First-principles data

## Al5 Ba2 In3 (P-4m2)
DFT-r2SCAN results
plasma frequency: 3.52 eV
rms Fermi velocity: 7.36 ×10⁵ m/s
resistivity times mean free path: 31.5 ×10⁻¹⁶ Ω m²
lowest plasma frequency: 1.51 eV
highest plasma frequency: 4.18 eV
resistivity times mean free path along best axis: 22.9 ×10⁻¹⁶ Ω m²

## K3 Np2 Se6 V1 (C2/m)
r2SCAN+rVV10 results
net moment: 0.2 μB per atom

## Au1 Ba1 In1 Sn2 (I4mm)
DFT-r2SCAN results
states at the Fermi level: 0.35 per eV per atom

## Cd1 Hg1 Mg2 Se4 (I-42m), F_{Se} defect, growth conditions giving the lowest defect formation energy
r2SCAN+rVV10 with HSE06 band edges results
formation energy with Fermi level at valence band top (charge +1): 0.23 eV
formation energy with Fermi level at valence band top (charge 0): 2.17 eV
formation energy with Fermi level at valence band top (charge -1): 3.17 eV

## Ca3 In2 La1 (Pmc21)
DFT-r2SCAN results
energy of formation: -0.5 eV per atom

## As2 Ce1 Cs1 Cu2 (P-3m1)
DFT-r2SCAN results
net moment: 0.2 μB per atom

## Al1 Ga1 In3 P5 (R3m)
DFT-PBEsol results
transverse speed of sound in a polycrystal: 2.958 km/s
elastic Debye temperature: 343.6 K

## monoclinic praseodymium niobate
DFT-r2SCAN results
field gradient Vzz (Nb): -10.1 ×10²¹ V/m²
field gradient's asymmetry (Nb): 0.40
quadrupole coupling size (Nb): 78.2 MHz
highest NQR line (Nb): 12.9 MHz

## stannite copper cadmium germanium selenide, V_{Cd} defect
r2SCAN with HSE06 band edges results
remark: further charges may be stable
transition level above valence band (0/-1): 0.05 eV
transition level below conduction band (0/-1): 0.80 eV
transition level above valence band (-1/-2): 0.20 eV
transition level below conduction band (-1/-2): 0.65 eV

## WHfVO6 (P2)
DFT (LDA) results
calculated band gap: 0.0 eV

## Zr2V2C3 (C2/m)
N12 results
density of states within about 0.2 eV of the Fermi level: 0.426 states/eV per atom

## Eu1 Np1 P2 (R-3m)
DFT-r2SCAN results
calculated whole band gap of the insulating spin: 0.70 eV

## SnAsSe (C2/m)
AFQMC on cohesion (against r2SCAN+rVV10) results
correction by AFQMC to the cohesive energy: -0.07 eV per atom

## Cu6 O8 Y1 (Fm-3m)
DFT-r2SCAN results
sunlight absorbed by an opaque piece: 74 %
daylight through a 10 nm film: 67 %
mean interband ε2 from 800 to 2500 nm: 8.1

## Ag1 Cl4 K1 Tl1 (Cmcm)
r2SCAN+rVV10 results
interband ε2 (0.5 eV): 13
interband ε2 (0.75 eV): 11
interband ε2 (1 eV): 6.3
interband ε2 (1.25 eV): 1.9
interband ε2 (1.5 eV): 1.4
interband ε2 (2 eV): 1.7

## Ga2 In3 Mg2 (P-1)
DFT-r2SCAN results
absorption of a small sphere in water (400 to 700 nm): 6.9 μm²/μm³
absorption of a small sphere in water (700 to 1350 nm): 2.3 μm²/μm³

## Ag8 Al1 (001) (I4/mmm), 6.1 Å thick layer
HISS results
work function: 4.2 eV

## Be1 N4 Si2 Zn1 (I-4), P_{Si} defect, 2b site (0, 0, 0.5), under growth conditions most favorable to the defect
r2SCAN with HSE06 band edges results
formation energy with Fermi level in mid gap: -0.03 eV

## tetragonal sodium aluminium hydride, n-type conduction
r2SCAN + spin-orbit coupling results
highest power factor over relaxation time (with a coefficient of at least 100 microvolt per K, 300 K): 11 ×10¹⁰ W/(m K² s)

## Cd2 Cs1 P2 Rb1 (P4mm), (001)-plane biaxial strain: +0.8%
DFT-r2SCAN results
calculated band gap: 0.8 eV

## calcium borohydride diammoniate (Pbcn)
r2SCAN+rVV10 and r2SCAN results
strongest infrared line: 2392 cm-1
strongest infrared line's intensity: 551 km/mol
total infrared intensity: 5223 km/mol
highest polar longitudinal frequency: 3542 cm-1

## PdAuZn6 (C2/m)
DFT-r2SCAN results
interband ε2 (0.5 eV): 40
interband ε2 (0.75 eV): 38
interband ε2 (1 eV): 42
interband ε2 (1.25 eV): 36
interband ε2 (1.5 eV): 31
interband ε2 (2 eV): 21

## In1 O2 Ta1 (R-3)
DFT-r2SCAN results
energy of formation: -1.8 eV per atom

## Cd5 S3 Se1 Te1 (010) (Imm2), 8.5 Å thick layer
BEEF-vdW results
surface electron affinity: 4.5 eV

## Fe6Co, (11-20) film, about 10 Å thick ({321} on the underlying cubic axes), with Ru for the outermost Fe
DFT (LDA) results
net moment: 1.9 μB per atom

## P4mm PbTiO3(100)/F-43m CdS(110)
r2SCAN+rVV10 with HSE06 band edges results
valence offset (film less substrate): -0.650 eV
conduction offset (film less substrate): 0.0976 eV

## S1 Se1 Zn2 (P3m1), S_{Zn} defect, Wyck. 1b, frac. coords. 1/3 2/3 0.48
DFT-HSE06 results
remark: further charges may be stable
transition level above valence band (0/-1): 1.32 eV
transition level below conduction band (0/-1): 1.34 eV
transition level above valence band (-1/-2): 1.72 eV
transition level below conduction band (-1/-2): 0.94 eV

## crystalline Zr3HfN4 on amorphous HfSiO4 with 7 O/nm² between them
DFT-r2SCAN results
remark: a learned potential made the glass; this method failed its lab check
effective work function: 4.585 eV

## Hg3 Sb4 Sc2 (P-43m), +3.6% [110] uniaxial strain, lateral dimensions fixed
DFT-PBEsol results
calculated band gap: 0.3 eV

## Al1 C2 Ge1 Nb4 (P-6m2)
DFT-r2SCAN results
lattice constant a: 3.179 Å
lattice constant c: 13.22 Å
density: 7.107 g/cm³
mean distance to the nearest neighbour: 2.343 Å

## film of P-3m1 Rb2PtC2(10-10) on P-1 HfZrO4(001) [baddeleyite (001)]
r2SCAN+rVV10 results
work of separation: 0.289 J/m²
shortest distance across: 3.00 Å
interface dipole: -1.31 eV

## LuRhF6 (Fm-3m)
DFT-r2SCAN results
energy of formation: -3.0 eV per atom